According to hybrid DFT (HSE06), monoclinic TaOsRh<sub>2</sub> in C2/m, monoclinic has a cell volume V of 115.2 Å³ and a number of formula units Z of 2.
According to hybrid DFT (HSE06), CsGeO6I in P312 has a unit-cell volume (9 atoms) of 150.9 Å³ and a volume per atom of 16.76 Å³.
At the SevenNet-0 (machine-learned potential) level, cubic CoTa<sub>2</sub> in Fm-3m, cubic shows a unit-cell volume (12 atoms) of 205.9 Å³.
According to WC, orthorhombic Sn<sub>2</sub>SeTe in Pmm2, orthorhombic has a unit cell volume (4 atoms) of 115.7 Å³.